{"formula": "As2BaPt2Sr", "sg": "P-3m1", "xc": "r2SCAN meta-GGA", "cell volume V (6 atoms) [Å³]": 149.0, "volume per atom [Å³]": 24.84}
{"formula": "GeNaO4Rh", "sg": "P-6", "xc": "r2SCAN meta-GGA", "unit cell volume (Z = 3) [Å³]": 212.1}
{"formula": "Ga4TeSe2S", "sg": "P3m1", "xc": "r2SCAN+rVV10", "unit cell volume [Å³]": 201.6, "number of atoms in the cell": 8}
{"formula": "AgP2", "sg": "C2/m", "xc": "r2SCAN meta-GGA", "unit cell volume [Å³]": 218.9, "number of atoms in the cell": 12}
{"formula": "HgMgS3Zn", "sg": "Cm", "xc": "DFT (PBEsol)", "unit cell volume (24 atoms) [Å³]": 534.8}
{"formula": "coloradoite (HgTe)", "xc": "DFT (PBEsol)", "unit cell volume (8 atoms) [Å³]": 277.9, "volume per atom [Å³]": 34.74}
{"formula": "TiTaNi2Al4", "sg": "Pmm2", "xc": "optPBE-vdW", "unit cell volume [Å³]": 117.9, "number of formula units Z": 1}
{"formula": "AlFeLa2O6", "sg": "Fm-3m", "xc": "PBEsol+U", "remark": "doubtful", "volume of the conventional unit cell [Å³]": 448.7, "number of formula units Z": 4}
{"formula": "CrCuF6", "sg": "R-3", "xc": "r2SCAN meta-GGA", "cell volume (hexagonal axes) [Å³]": 265.9, "number of atoms in the cell": 24}
{"formula": "Ba2O", "sg": "P4/nmm", "xc": "rev-vdW-DF2", "cell volume (6 atoms) [Å³]": 240.3}
{"formula": "LuRu2Si2", "sg": "I4/mmm", "xc": "r2SCAN meta-GGA", "unit cell volume [Å³]": 161.4, "number of formula units Z": 2}
{"formula": "CaO12Pu3Rb4", "sg": "Im-3m", "xc": "r2SCAN+U", "cell volume [Å³]": 639.6, "number of atoms in the cell": 40}
{"formula": "W", "sg": "Im-3m", "xc": "SCAN", "volume of the unit cell (2 atoms) [Å³]": 31.34}
{"formula": "α-MnS", "sg": "Fm-3m", "xc": "revPBE", "remark": "not the ground state", "conventional cell volume [Å³]": 141.1, "number of formula units Z": 4, "volume per atom [Å³]": 17.64}
{"formula": "AlNbO4", "sg": "F-43m", "xc": "r2SCAN meta-GGA", "unit-cell volume (Z = 4) [Å³]": 565.9}
{"formula": "GeSiSn2", "sg": "Cm", "xc": "PET-MAD-S 1.6 (machine-learned potential)", "cell volume [Å³]": 181.5, "number of formula units Z": 2}
{"formula": "Ba8W3Re2O24", "sg": "R-3m", "xc": "r2SCAN meta-GGA", "unit-cell volume (hexagonal axes, Z = 3) [Å³]": 1633, "volume per atom [Å³]": 14.71}
{"formula": "BiCo2Se5Y", "sg": "Pm", "xc": "r2SCAN+rVV10", "cell volume (18 atoms) [Å³]": 434.7, "volume per atom [Å³]": 24.15}
{"formula": "La3ScTe6", "sg": "Pnnm", "xc": "r2SCAN+rVV10", "conventional cell volume [Å³]": 1296, "number of formula units Z": 4}
{"formula": "CaAl4O7", "sg": "C2/c", "xc": "DFT (PBEsol)", "unit cell volume [Å³]": 597.1, "number of atoms in the cell": 48}
{"formula": "MgSe4Zn3", "sg": "P3m1", "xc": "DFT-LDA", "unit cell volume (8 atoms) [Å³]": 180.6, "volume per atom [Å³]": 22.58}
{"formula": "CaCoO2", "sg": "P4/mmm", "xc": "PW91+U", "remark": "doubtful", "unit cell volume [Å³]": 48.22, "number of atoms in the cell": 4}
{"formula": "Al2As2GaP", "sg": "P3m1", "xc": "DFT (PBEsol)", "unit cell volume (Z = 1) [Å³]": 131.9}
{"formula": "BaSSbY", "sg": "P4/nmm", "xc": "r2SCAN+rVV10", "unit cell volume (Z = 2) [Å³]": 247.0}